Simulation summary

Bi1 Nb1 O6 Sc1 (#102); DFT (r2SCAN); states at the Fermi level per eV per atom of its element (Bi 6s) 0.39; states at the Fermi level per eV per atom of its element (Bi 6p) 0.020; states at the Fermi level per eV per atom of its element (Sc 3d) 0.049; states at the Fermi level per eV per atom of its element (Nb 4d) 0.17; states at the Fermi level per eV per atom of its element (O 2p) 0.15
CaSc3In4 (R-3m); DFT (r2SCAN); states at the Fermi level per eV per atom of its element (Ca 3d) 0.52; states at the Fermi level per eV per atom of its element (Sc 3d) 1.14; states at the Fermi level per eV per atom of its element (In 5s) 0.037; states at the Fermi level per eV per atom of its element (In 5p) 0.22
Ba1 Bi2 Zn1 (#129); r²SCAN+rVV10; states at the Fermi level per eV per atom of its element (Ba 5d) 0.19; states at the Fermi level per eV per atom of its element (Zn 3d) 0.001; states at the Fermi level per eV per atom of its element (Bi 6s) 0.007; states at the Fermi level per eV per atom of its element (Bi 6p) 0.17
Sc3CuZn3 (Imm2); DFT (r2SCAN); states at the Fermi level per eV per atom of its element (Sc 3d) 1.08; states at the Fermi level per eV per atom of its element (Cu 3d) 0.094; states at the Fermi level per eV per atom of its element (Zn 3d) 0.013
Mo1 Nb2 Rh1 (#123); DFT (r2SCAN); states at the Fermi level per eV per atom of its element (Nb 4d) 0.82; states at the Fermi level per eV per atom of its element (Mo 4d) 0.31; states at the Fermi level per eV per atom of its element (Rh 4d) 0.90
B6 Ca1 Fe2 (#71); DFT (r2SCAN); states at the Fermi level per eV per atom of its element (Ca 3d) 0.10; states at the Fermi level per eV per atom of its element (Fe 3d) 0.43; states at the Fermi level per eV per atom of its element (B 2p) 0.088
Y2Te (C2/m); r²SCAN+rVV10; states at the Fermi level per eV per atom of its element (Y 4d) 0.77; states at the Fermi level per eV per atom of its element (Te 5s) 0.012; states at the Fermi level per eV per atom of its element (Te 5p) 0.086
Sr3Pt3Ga8 (C2/m); DFT (r2SCAN); states at the Fermi level per eV per atom of its element (Sr 4d) 0.29; states at the Fermi level per eV per atom of its element (Pt 5d) 0.19; states at the Fermi level per eV per atom of its element (Ga 4s) 0.043; states at the Fermi level per eV per atom of its element (Ga 4p) 0.28
B1 Hf1 In1 Ti2 (#123); DFT (r2SCAN); states at the Fermi level per eV per atom of its element (Hf 5d) 0.32; states at the Fermi level per eV per atom of its element (Ti 3d) 0.47; states at the Fermi level per eV per atom of its element (In 5s) 0.00; states at the Fermi level per eV per atom of its element (In 5p) 0.008; states at the Fermi level per eV per atom of its element (B 2p) 0.032
Mg3Ag7Ga2 (I4/mmm); DFT (r2SCAN); states at the Fermi level per eV per atom of its element (Ag 4d) 0.044; states at the Fermi level per eV per atom of its element (Ga 4s) 0.10; states at the Fermi level per eV per atom of its element (Ga 4p) 0.56
MnRh3Ge2 (P63/mmc); DFT (r2SCAN); states at the Fermi level per eV per atom of its element (Mn 3d) 0.22; states at the Fermi level per eV per atom of its element (Rh 4d) 0.44; states at the Fermi level per eV per atom of its element (Ge 4s) 0.052; states at the Fermi level per eV per atom of its element (Ge 4p) 0.25
Au1 Ni2 Sc5 (#140); DFT (r2SCAN); states at the Fermi level per eV per atom of its element (Sc 3d) 1.03; states at the Fermi level per eV per atom of its element (Ni 3d) 0.30; states at the Fermi level per eV per atom of its element (Au 5d) 0.079
Zr3IrPd (Cmcm); DFT (r2SCAN); states at the Fermi level per eV per atom of its element (Zr 4d) 0.97; states at the Fermi level per eV per atom of its element (Ir 5d) 0.37; states at the Fermi level per eV per atom of its element (Pd 4d) 0.43
B4 Ca2 Co2 Ir3 (#69); DFT (r2SCAN); states at the Fermi level per eV per atom of its element (Ca 3d) 0.18; states at the Fermi level per eV per atom of its element (Co 3d) 0.61; states at the Fermi level per eV per atom of its element (Ir 5d) 0.49; states at the Fermi level per eV per atom of its element (B 2p) 0.33
Nb3PtN (Cmcm); DFT (r2SCAN); states at the Fermi level per eV per atom of its element (Nb 4d) 0.91; states at the Fermi level per eV per atom of its element (Pt 5d) 0.44; states at the Fermi level per eV per atom of its element (N 2p) 0.065
Au1 Ba1 Ga2 (#63); DFT (r2SCAN); states at the Fermi level per eV per atom of its element (Ba 5d) 0.46; states at the Fermi level per eV per atom of its element (Au 5d) 0.094; states at the Fermi level per eV per atom of its element (Ga 4s) 0.050; states at the Fermi level per eV per atom of its element (Ga 4p) 0.42